{"compound": "In2Cu2SiS6", "space_group": "Cc", "method": "r2SCAN", "formation energy [eV per atom]": -0.63}
{"compound": "Ga2CdTe2Se2", "space_group": "C2", "method": "r2SCAN+rVV10", "formation energy [eV per atom]": -0.58}
{"compound": "RhNi2Si4", "space_group": "R-3m", "method": "r2SCAN", "formation energy [eV per atom]": -0.45}
{"compound": "GaPt6Ge", "space_group": "I-42m", "method": "rev-vdW-DF2", "remark": "doubtful: it includes the strain energy of another functional's geometry", "formation energy [eV per atom]": -0.33}